Calculated properties

We ran r²SCAN on MgZnS2 (I-42d) and found that its electronic contribution to the dielectric constant is 4.50, its ionic dielectric constant ε_ion is 2.84, its index of refraction is 2.12, its Δn is 0.016, its normal-incidence reflectivity from ε∞ is 0.129 and its electronic part of the polarisability (αel) is 10.9 Å³ per formula unit.
When a-Hf24.5Zr6.1Al3.6Si1.8O51.1N12.8 is calculated with r2SCAN+rVV10 (remark: a learned potential made the glass; this method failed its lab check; its conductivities tend to be low), the harmonic (Allen-Feldman) thermal conductivity at 600 K is 0.972 W m-1 K-1.
When LiIn2PTe2(001) (I-4m2) is calculated with r2SCAN+rVV10, the surface IP is 4.37 eV.
When MoFe2ZnN (P4/mmm) is calculated with r²SCAN, the magnitude of CQ(N) is 1.32 MHz and the maximum nitrogen nuclear quadrupole resonance (NQR) frequency is 0.994 MHz.
We ran optPBE-vdW on ordered Ge0.9Sn0.1 (I-4) and found that its average DOS within approximately ±0.2 eV of the Fermi level is 0.030 states/eV per atom.
We ran r²SCAN on ZrRu6Al5 (Immm) and found that its V/N is 14.0 Å³/atom.
We ran r²SCAN on Hf3Pd4 (R-3) and found that its average partial charge on hafnium by Bader partitioning is 1.74 e and its average partial charge on palladium by Bader partitioning is -1.31 e.
When Ca2ZnRu2 (C2/m) is calculated with HSE, the calculated VBM–CBM gap is 0.00 eV.
When MgCo3Mn6O16 (P3m1) is calculated with GGA-PBEsol (remark: not the ground state; doubtful), the magnetic moment per atom is 1.04 μB/atom.
When MgFe2Al9 (P6/mmm) is calculated with r²SCAN, the ΘCW is 200 K.
We ran r²SCAN on the (011) surface of CoGe (Pnma) (ending in Ge over Co, from the bulk band edges) and found that its conduction band minimum below the vacuum level is 4.26 eV.
When a neutral Ba-site vacancy in BaNb8O14 (Pbam) (barium-rich environment) is calculated with r²SCAN, the ΔEf without atomic relaxation is 6.50 eV and the change in total magnetic moment is 1.9 μB.
When Ba2SiTe2S2 (P21/m) is calculated with HSE, the calculated smallest direct band-gap energy Eg,dir is 2.55 eV.
We ran r²SCAN on CaCu4P2 (P42/mnm) and found that its resistivity at 300 K with current parallel to a is 25 uOhm cm and its c-axis resistivity at 300 K is 11 uOhm cm.
We ran r²SCAN on Au2InBi (P4/mmm) and found that its V/N is 24.4 Å³/atom.
We ran HSE on K3V(PO4)2 (P-3m1) and found that its calculated VBM–CBM gap is 3.05 eV.
We ran r2SCAN+rVV10 on CsCrGeTe3 (P21/m) and found that its Curie temperature is 90 K, its mean-field transition temperature TMF is 358 K, its ΘCW is 358 K and its magnon bandwidth W is 94 meV.
We ran r²SCAN on Al5As3S3 (Pmm2) (at 600 K) and found that its median mean free path (MFP) of heat-conducting phonons is 90 nm, its median group velocity of heat-carrying phonons is 2.9 km/s and its median phonon lifetime (heat-carrying modes) is 29 ps.
When C2H7CmO8S (P-1) is calculated with r2SCAN+rVV10, the calculated smallest direct band-gap energy Eg,dir is 4.91 eV.
We ran GGA-PBEsol on LaPS (Pnma) (+1.5% uniaxial strain along [100]) and found that its V/N is 22.4 Å³/atom.
We ran r2SCAN+rVV10 on Sb (0001)/Sb2S3 (100) (remark: this method failed a lab check: work of separation) and found that its interface separation energy is 0.253 J m-2.
We ran r²SCAN on SmPdP (P6_3/mmc) and found that its density of electronic states at εF is 0.31 per eV per atom.
When Sr2InBiAs (P2_1/m) is calculated with r2SCAN+rVV10, the average QTAIM atomic volume of Sr is 21.1 Å^3, the average QTAIM atomic volume of In is 27.5 Å^3, the average QTAIM atomic volume of Bi is 44.4 Å^3 and the average QTAIM atomic volume of As is 42.7 Å^3.
We ran r2SCAN+rVV10 on SrPtSb (P-6m2) and found that its imaginary part of the interband dielectric function at 3 eV is 5.3 and its imaginary part of the interband dielectric function at 5 eV is 5.9.
We ran r²SCAN on Ta4AuAlC2 (P-6m2) and found that its 5d-projected electron count per Ta site in the occupied bands is 3.9, its occupied Ta 5d band center relative to the Fermi level is -3.67 eV, its 5d-projected electron count per Au site in the occupied bands is 9.5, its occupied Au 5d band center relative to the Fermi level is -5.11 eV, its 3p-projected electron count per Al site in the occupied bands is 2.2 and its occupied Al 3p band center relative to the Fermi level is -3.57 eV.
When C26H26Cd2N4O10 (P-1) is calculated with HSE, the calculated VBM–CBM gap is 4.35 eV.
We ran r2SCAN + SOC on electrons in ZnF2 (Pbcn) and found that its S (600 K, doping 1e+18 cm⁻³) is -479 uV/K, its S (600 K, doping 1e+19 cm⁻³) is -284 uV/K and its S (600 K, doping 1e+20 cm⁻³) is -113 uV/K.
When K2HgGeSe4 (I-42m) is calculated with B1WC, the calculated minimum direct band gap is 2.655 eV.
We ran GGA-PBEsol on SrInBi (P3m1) and found that its E_f is -0.51 eV atom⁻¹.
When I4/mmm SrO2(001) on P63mc CdS(11-20) is calculated with r2SCAN+rVV10 with HSE06 band edges, the barrier height for holes going from SrO2 to CdS is 0.0992 eV and the barrier height for electrons going from CdS to SrO2 is 2.61 eV.
We ran r2SCAN+rVV10 on amorphous Al37Sn36Zn27 oxide (remark: a learned potential made the glass) and found that its density ρ is 5.252 g/cm³, its Young's modulus is 131.966 GPa, its average cation coordination number is 4.983, its average distance between bonded atoms is 1.962 angstrom and its energy of formation from the elements is -2.252 eV atom⁻¹.
When HfRh4Zn2In (P4/mmm) is calculated with r²SCAN, the imaginary part of the interband dielectric function at 0.5 eV is 24, the imaginary part of the interband dielectric function at 0.75 eV is 24, the imaginary part of the interband dielectric function at 1 eV is 25, the imaginary part of the interband dielectric function at 1.25 eV is 25, the imaginary part of the interband dielectric function at 1.5 eV is 25 and the imaginary part of the interband dielectric function at 2 eV is 21.